Computed values

Within r2SCAN+rVV10 with HSE06 band edges, O on P's site in CuP10 (space group P-1) (site 2i at 0.25 0.91 0.55) is found to have a zero-phonon transition energy for hole capture by the q = 0 defect of 1.03 eV and a classical barrier ΔEb for non-radiative hole capture in the 0 charge state of 0.01 eV.
Within r2SCAN+rVV10, monoclinic BiTbBr6 (space group C2) is found to have a formation energy per atom of -1.5 eV/atom.
Within r2SCAN+rVV10, orthorhombic BiSn4Sb (space group Pmmm) is found to have an interband ε2 at 0.5 eV of 129, an interband ε2 at 0.75 eV of 63, an interband ε2 at 1 eV of 40, an interband ε2 at 1.25 eV of 24, an interband ε2 at 1.5 eV of 21 and an interband ε2 at 2 eV of 21.
Within r²SCAN, triclinic Au4Ag5Sb (space group P-1) is found to have a Sb 5p orbital occupancy per atom of 3.7 and a barycentre of the filled part of the Sb 5p band referenced to the Fermi energy of -4.08 eV.
trigonal Mg5Hg3S7Se (space group P3m1) was studied in r²SCAN, where its electron effective mass equals 0.20 m_e.
Within r2SCAN+rVV10, cubic Sc2GeSe4 (space group Fd-3m) is found to have a bulk modulus K of 57 GPa.
Re2N (space group P63/mmc) was studied in r²SCAN, where its calculated density equals 18.74 g/cm3, its crystal binding energy relative to isolated atoms equals 6.68 eV/atom and its density of states at the Fermi level equals 0.333 per eV per atom.
Within r²SCAN, Ca2MgPt2In3 (space group Cm) is found to have an elastic modulus c11 of 90.5 GPa, an elastic modulus c12 of 57.9 GPa, an elastic modulus c13 of 42.6 GPa, an elastic modulus c22 of 88.6 GPa, an elastic modulus c23 of 73.3 GPa and an elastic modulus c33 of 98.5 GPa.
triclinic TiIn2NaI6 (space group P1) was studied in r2SCAN+U+rVV10, where its formation energy per atom equals -0.8 eV/atom.
monoclinic Sc3Br2ClI6 (space group Cm) was studied in r2SCAN+D3(BJ), where its electron effective mass equals 2.84 m_e.
rhombohedral Ti2Ge5C7 (space group R3m) ((0001) biaxial strain, ε = -2.4%) was studied in GGA-PBEsol, where its theoretical direct gap Eg,dir equals 1.295 eV.
Within r2SCAN shifted to the HSE06 gap, trigonal K2ReF6 (dipotassium hexafluororhenate) (space group P-3m1) is found to have an ordinary-ray index of refraction at a wavelength of 589 nm of 1.54 and a c-axis refractive index at 589 nm of 1.52.